r2SCAN+rVV10 gives orthorhombic Ba5 Bi2 Rh1 (Pbam) a PDOS(E_F) of barium 5d orbitals per eV per atom of Ba of 0.23, a PDOS(E_F) of rhodium 4d orbitals per eV per atom of Rh of 0.093, a PDOS(E_F) of bismuth 6s orbitals per eV per atom of Bi of 0.001 and a PDOS(E_F) of bismuth 6p orbitals per eV per atom of Bi of 0.026. r2SCAN gives orthorhombic Ru3 Ta2 V1 (Cmmm) a Bader volume averaged over Ta sites of 13.6 Å3, a Bader volume averaged over V sites of 9.3 Å3 and a Bader volume averaged over Ru sites of 17.8 Å3. vdW-DF2 gives a zirconium dopant on an yttrium site in hexagonal Fe3 Ru1 Y2 (P63/mmc) (substitution level 1/12) a near-Fermi-level density of states (DOS, window half-width ≈ 0.4 eV) of 1.127 states/eV per atom, an electron spin polarization in an energy window around E_F of -19.20 %, a total spin magnetic moment of the cell of 23.14 μB and a largest local spin magnetic moment μ_spin of 1.561 μB. PBEsol predicts that CrB-type zirconium monosilicide (+2% (010) biaxial strain) has a near-Fermi-level density of states (DOS, window half-width ≈ 0.2 eV) of 0.302 states/eV per atom, a strain-induced change in total energy of 14.14 meV/atom and an average in-plane stress (tensile positive) of 6.277 GPa.